First-principles data

DFT (PBEsol) predicts that CaMgPd2Zn [I-4m2] has a conventional cell volume of 191.2 Å³ and a number of atoms in the cell of 10.
PET-MAD-S 1.6 (machine-learned potential) gives CuSn4 [Ccce] (remark: doubtful) a unit-cell volume of 498.7 Å³, a number of formula units Z of 4 and a volume per atom of 24.94 Å³.
SCAN predicts that BaCu2GeS4 [P3121] has a unit-cell volume of 517.2 Å³ and a number of atoms in the cell of 24.
r2SCAN+rVV10 predicts that SrPd3O4 [Pm-3n] has a unit cell volume of 197.4 Å³, a number of atoms in the cell of 16 and a volume per atom of 12.34 Å³.
r2SCAN meta-GGA gives CaMgAuAl [Cmc21] a unit-cell volume (16 atoms) of 349.2 Å³.
DFT (PBEsol) gives PbPdO3 [Fd-3m] a unit-cell volume (80 atoms) of 1071 Å³ and a volume per atom of 13.39 Å³.
HSE06 hybrid DFT gives Ag2AsPN4 [I-4] a cell volume V of 189.5 Å³ and a number of atoms in the cell of 16.
MACE-MPA-0 (machine-learned potential) predicts that BaSnCuSe3 [P21/m] has a volume of the conventional unit cell of 340.4 Å³, a number of formula units Z of 2 and a volume per atom of 28.36 Å³.
PET-OMat-S (machine-learned potential) predicts that MgGeP2 [Pna21] has a volume of the unit cell (16 atoms) of 362.3 Å³ and a volume per atom of 22.65 Å³.
r2SCAN+D4 gives AgHgGaSe3 [C2221] a volume of the conventional unit cell (Z = 4) of 612.5 Å³.
DFT-LDA predicts that AuAlSiSe4 [I-4] has a unit cell volume (14 atoms) of 318.5 Å³.
DFT (PBE) predicts that rock-salt AgBr [Fm-3m] has a conventional cell volume of 199.9 Å³ and a number of atoms in the cell of 8.
PET-MAD-S 1.6 (machine-learned potential) predicts that PdSn [P63/mmc] has a unit cell volume of 80.86 Å³ and a number of atoms in the cell of 4.
rigid-ion Morse (force field) predicts that Ti3GeO8 [Immm] has a unit-cell volume of 244.7 Å³ and a number of atoms in the cell of 24.
r2SCAN meta-GGA gives LaIr3P2 [C2/m] a unit-cell volume (36 atoms) of 592.6 Å³.
r2SCAN meta-GGA predicts that NaScMo2O8 [P-3m1] has a cell volume (12 atoms) of 185.9 Å³.
DFT-LDA predicts that Zn2AsBr [R3m] has a volume of the conventional unit cell (hexagonal axes, 12 atoms) of 280.9 Å³ and a volume per atom of 23.40 Å³.
r2SCAN+D4 gives CuAs2O4 [P42/mbc] a unit cell volume (Z = 4) of 407.1 Å³.
DFT (PBEsol) gives ordered Zr0.5Ti0.5N [P4/mmm] a volume of the conventional unit cell of 42.76 Å³, a number of atoms in the cell of 4 and a volume per atom of 10.69 Å³.
r2SCAN+rVV10 gives ordered Ge0.5Sn0.5Se0.75Te0.25 [Amm2] a unit cell volume (16 atoms) of 414.9 Å³ and a volume per atom of 25.93 Å³.
r2SCAN meta-GGA gives Ga2B3As3Sb2 [Imm2] a unit cell volume of 378.8 Å³ and a number of atoms in the cell of 20.
DFT (PBE) gives O3-NaRhO2 [R-3m] a cell volume (hexagonal axes) of 135.4 Å³ and a number of atoms in the cell of 12.
r2SCAN meta-GGA predicts that Zr6Pd11 [C2/m] has a volume of the unit cell (Z = 2) of 590.2 Å³.
PBE+D3(BJ) gives ordered BiSbSe0.5Te2.5 [R3m] a unit-cell volume (hexagonal axes) of 947.2 Å³ and a number of atoms in the cell of 30.
r2SCAN meta-GGA gives La2Fe12P7 [Pm] a unit cell volume (Z = 1) of 286.7 Å³.
r2SCAN meta-GGA gives Tl3ReO6 [P-1] a unit cell volume (20 atoms) of 383.2 Å³.
vdW-DF3-opt2 predicts that C3H5N3O8 [Cmc21] has a unit-cell volume (76 atoms) of 754.0 Å³.
r2SCAN0 predicts that KAlSi3O8 [C2] has a cell volume V of 722.3 Å³, a number of formula units Z of 4 and a volume per atom of 13.89 Å³.
r2SCAN meta-GGA gives Ba2Ag2ZrSe4S [Cm] a volume of the unit cell of 528.8 Å³, a number of formula units Z of 2 and a volume per atom of 26.44 Å³.
r2SCAN meta-GGA predicts that SrCoInO6 [P-31c] has a unit-cell volume (18 atoms) of 252.7 Å³.
rev-vdW-DF2 predicts that Cs4AgAuPAs [Cm] has a cell volume V of 573.5 Å³, a number of formula units Z of 2 and a volume per atom of 35.84 Å³.
r2SCAN+D4 gives (H2SO4)2(N3S4)(HSO4) [P1] a unit cell volume (Z = 1) of 406.9 Å³.